DFT results

Formula, Symmetry, System, Method, Thermopower S with 1e+18 carriers/cm³ at 600 K [μV/K], Thermopower S with 1e+19 carriers/cm³ at 600 K [μV/K], Thermopower S with 1e+20 carriers/cm³ at 600 K [μV/K]
tetragonal Mg2CdZnSe4, #121, free carriers (electrons), HSE06 + SOC, -359, -174, -53